Crystal & Symmetry & Case & Method & Result \\
\hline
Ce3PdPt2Sn3 & P-62m & 119Sn Mössbauer spectrum & r2SCAN & tin isomer shift referenced to SnO2 or CaSnO3 1.85 mm/s; tin quadrupole splitting Δ -0.81 mm/s; electric field gradient V_zz at Sn 9.45 ×10²¹ V/m²; EFG asymmetry (Sn) 0.42 \\
La8PtSn2 & C2/m & Sn-119 Moessbauer spectrometry & r2SCAN & tin isomer shift referenced to SnO2 or CaSnO3 1.84 mm/s; tin quadrupole splitting Δ -0.58 mm/s; electric field gradient V_zz at Sn 6.60 ×10²¹ V/m²; EFG asymmetry (Sn) 0.59 \\
Ba2Pt4SnGe3 & P-4m2 & 119Sn Mössbauer spectrum & r2SCAN & tin isomer shift referenced to SnO2 or CaSnO3 1.88 mm/s; tin quadrupole splitting Δ 1.11 mm/s; electric field gradient V_zz at Sn -13.4 ×10²¹ V/m²; EFG asymmetry (Sn) 0.00 \\
NaBiSn2Br8 & P2/m & 119Sn Mössbauer spectrum & r²SCAN+rVV10 & tin isomer shift referenced to SnO2 or CaSnO3 4.16 mm/s; tin quadrupole splitting Δ 0.29 mm/s; electric field gradient V_zz at Sn -3.21 ×10²¹ V/m²; EFG asymmetry (Sn) 0.67 \\
CsPuSnCl6 & P312 & 119Sn Mössbauer spectrum & r2SCAN & tin isomer shift referenced to SnO2 or CaSnO3 4.37 mm/s; tin quadrupole splitting Δ -0.09 mm/s; electric field gradient V_zz at Sn 1.13 ×10²¹ V/m²; EFG asymmetry (Sn) 0.14 \\
S4SiSnSr & P21/m & Sn-119 Moessbauer spectrometry & r2SCAN & tin isomer shift referenced to SnO2 or CaSnO3 3.91 mm/s; tin quadrupole splitting Δ 0.23 mm/s; electric field gradient V_zz at Sn -2.61 ×10²¹ V/m²; EFG asymmetry (Sn) 0.66 \\
ordered Sn0.5Ge0.5Se & P21/m & Sn-119 Moessbauer spectrometry & r²SCAN+rVV10 & tin isomer shift referenced to SnO2 or CaSnO3 3.59 mm/s; tin quadrupole splitting Δ 0.18 mm/s; electric field gradient V_zz at Sn -2.10 ×10²¹ V/m² \\
Sr2Pd4SnSi3 & P-4m2 & 119Sn Mössbauer spectrum & r2SCAN & tin isomer shift referenced to SnO2 or CaSnO3 1.83 mm/s; tin quadrupole splitting Δ 1.53 mm/s; electric field gradient V_zz at Sn -18.4 ×10²¹ V/m²; EFG asymmetry (Sn) 0.00 \\
Ba2ClCsS4Sn & I4/mcm & Sn-119 Moessbauer spectrometry & r²SCAN+rVV10 & tin isomer shift referenced to SnO2 or CaSnO3 1.20 mm/s; tin quadrupole splitting Δ 0.48 mm/s; electric field gradient V_zz at Sn -5.81 ×10²¹ V/m²; EFG asymmetry (Sn) 0.00 \\
CrCsS4Sn & Pm & Sn-119 Moessbauer spectrometry & r²SCAN+rVV10 & tin isomer shift referenced to SnO2 or CaSnO3 1.17 mm/s; tin quadrupole splitting Δ 0.27 mm/s; electric field gradient V_zz at Sn -3.18 ×10²¹ V/m²; EFG asymmetry (Sn) 0.33 \\
Ag4Sn2Sr3 & C2/m & Sn-119 Moessbauer spectrometry & r2SCAN & tin isomer shift referenced to SnO2 or CaSnO3 1.99 mm/s; tin quadrupole splitting Δ -1.12 mm/s; electric field gradient V_zz at Sn 13.1 ×10²¹ V/m²; EFG asymmetry (Sn) 0.39 \\
As6Ca5Sn2 & Pbam & Sn-119 Moessbauer spectrometry & r²SCAN+rVV10 & tin isomer shift referenced to SnO2 or CaSnO3 1.72 mm/s; tin quadrupole splitting Δ 0.44 mm/s; electric field gradient V_zz at Sn -5.29 ×10²¹ V/m²; EFG asymmetry (Sn) 0.08 \\
Zr5InSn3 & P63/mcm & 119Sn Mössbauer spectrum & r2SCAN & tin isomer shift referenced to SnO2 or CaSnO3 1.69 mm/s; tin quadrupole splitting Δ 0.59 mm/s; electric field gradient V_zz at Sn -6.40 ×10²¹ V/m²; EFG asymmetry (Sn) 0.83 \\
BrF2NaSn & P21/m & Sn-119 Moessbauer spectrometry & r2SCAN & tin isomer shift referenced to SnO2 or CaSnO3 3.82 mm/s; tin quadrupole splitting Δ 1.44 mm/s; electric field gradient V_zz at Sn -17.3 ×10²¹ V/m²; EFG asymmetry (Sn) 0.18 \\
CCo2SnY2 & Immm & Sn-119 Moessbauer spectrometry & r2SCAN & tin isomer shift referenced to SnO2 or CaSnO3 1.58 mm/s; tin quadrupole splitting Δ 1.71 mm/s; electric field gradient V_zz at Sn -20.0 ×10²¹ V/m²; EFG asymmetry (Sn) 0.45 \\
Ti2Rh2Sn & P4/mbm & 119Sn Mössbauer spectrum & r2SCAN & tin isomer shift referenced to SnO2 or CaSnO3 1.62 mm/s; tin quadrupole splitting Δ -0.73 mm/s; electric field gradient V_zz at Sn 8.86 ×10²¹ V/m²; EFG asymmetry (Sn) 0.00 \\
Ge2SnSr2 & Cmmm & Sn-119 Moessbauer spectrometry & r2SCAN & tin isomer shift referenced to SnO2 or CaSnO3 2.43 mm/s; tin quadrupole splitting Δ 2.11 mm/s; electric field gradient V_zz at Sn -23.3 ×10²¹ V/m²; EFG asymmetry (Sn) 0.77 \\
CNbSnTi & P-3m1 & Sn-119 Moessbauer spectrometry & r2SCAN & tin isomer shift referenced to SnO2 or CaSnO3 2.00 mm/s; tin quadrupole splitting Δ 2.30 mm/s; electric field gradient V_zz at Sn -27.7 ×10²¹ V/m²; EFG asymmetry (Sn) 0.00 \\
LaZn2Sn2 & I4/mmm & 119Sn Mössbauer spectrum & r2SCAN & tin isomer shift referenced to SnO2 or CaSnO3 2.17 mm/s; tin quadrupole splitting Δ 1.41 mm/s; electric field gradient V_zz at Sn -17.0 ×10²¹ V/m²; EFG asymmetry (Sn) 0.00 \\
LaIn2Sn & P4/mmm & 119Sn Mössbauer spectrum & r2SCAN & tin isomer shift referenced to SnO2 or CaSnO3 2.37 mm/s; tin quadrupole splitting Δ -1.78 mm/s; electric field gradient V_zz at Sn 21.4 ×10²¹ V/m²; EFG asymmetry (Sn) 0.00 \\
orthorhombic zinc tin nitride & Pna21 & Sn-119 Moessbauer spectrometry & r2SCAN & tin isomer shift referenced to SnO2 or CaSnO3 0.97 mm/s; tin quadrupole splitting Δ 0.20 mm/s; electric field gradient V_zz at Sn -2.41 ×10²¹ V/m²; EFG asymmetry (Sn) 0.12 \\
Li2Sn2S3 & C2/m & 119Sn Mössbauer spectrum & r2SCAN & tin isomer shift referenced to SnO2 or CaSnO3 3.52 mm/s; tin quadrupole splitting Δ 1.27 mm/s; electric field gradient V_zz at Sn -15.3 ×10²¹ V/m²; EFG asymmetry (Sn) 0.00 \\
Ti5WSn2 & I4/mmm & 119Sn Mössbauer spectrum & r2SCAN & tin isomer shift referenced to SnO2 or CaSnO3 1.65 mm/s; tin quadrupole splitting Δ 0.67 mm/s; electric field gradient V_zz at Sn -8.06 ×10²¹ V/m²; EFG asymmetry (Sn) 0.00 \\
simple hexagonal elemental tin & - & Sn-119 Moessbauer spectrometry & r2SCAN & tin isomer shift referenced to SnO2 or CaSnO3 2.56 mm/s; tin quadrupole splitting Δ 0.68 mm/s; electric field gradient V_zz at Sn -8.26 ×10²¹ V/m²; EFG asymmetry (Sn) 0.00 \\
BaO6SnTe & P-31c & Sn-119 Moessbauer spectrometry & r2SCAN & tin isomer shift referenced to SnO2 or CaSnO3 0.15 mm/s; tin quadrupole splitting Δ -0.43 mm/s; electric field gradient V_zz at Sn 5.17 ×10²¹ V/m²; EFG asymmetry (Sn) 0.00 \\
rubidium hexafluorostannate(IV) & P-3m1 & Sn-119 Moessbauer spectrometry & r2SCAN & tin isomer shift referenced to SnO2 or CaSnO3 -0.24 mm/s; tin quadrupole splitting Δ -0.28 mm/s; electric field gradient V_zz at Sn 3.33 ×10²¹ V/m²; EFG asymmetry (Sn) 0.00 \\
Ce2Cs2Se6Sn & C2/m & Sn-119 Moessbauer spectrometry & r²SCAN+rVV10 & tin isomer shift referenced to SnO2 or CaSnO3 3.70 mm/s; tin quadrupole splitting Δ 0.12 mm/s; electric field gradient V_zz at Sn -1.47 ×10²¹ V/m²; EFG asymmetry (Sn) 0.35 \\
Ga4La2Pd3Sn & P-4m2 & Sn-119 Moessbauer spectrometry & r2SCAN & tin isomer shift referenced to SnO2 or CaSnO3 1.77 mm/s; tin quadrupole splitting Δ 0.84 mm/s; electric field gradient V_zz at Sn -10.2 ×10²¹ V/m²; EFG asymmetry (Sn) 0.00 \\
Pb5S6Sn & C2/m & Sn-119 Moessbauer spectrometry & r²SCAN+rVV10 & tin isomer shift referenced to SnO2 or CaSnO3 3.89 mm/s; tin quadrupole splitting Δ -0.03 mm/s; electric field gradient V_zz at Sn 0.34 ×10²¹ V/m²; EFG asymmetry (Sn) 0.01 \\
InSe5SnSr2 & Cmc21 & Sn-119 Moessbauer spectrometry & r²SCAN+rVV10 & tin isomer shift referenced to SnO2 or CaSnO3 2.79 mm/s; tin quadrupole splitting Δ 0.44 mm/s; electric field gradient V_zz at Sn -5.19 ×10²¹ V/m²; EFG asymmetry (Sn) 0.33 \\
Au3Ge4La2Sn & P-4m2 & Sn-119 Moessbauer spectrometry & r2SCAN & tin isomer shift referenced to SnO2 or CaSnO3 2.34 mm/s; tin quadrupole splitting Δ 1.44 mm/s; electric field gradient V_zz at Sn -17.4 ×10²¹ V/m²; EFG asymmetry (Sn) 0.00 \\
AgCl6PuSn & P-31c & Sn-119 Moessbauer spectrometry & r2SCAN & tin isomer shift referenced to SnO2 or CaSnO3 4.36 mm/s; tin quadrupole splitting Δ 0.05 mm/s; electric field gradient V_zz at Sn -0.56 ×10²¹ V/m²; EFG asymmetry (Sn) 0.31 \\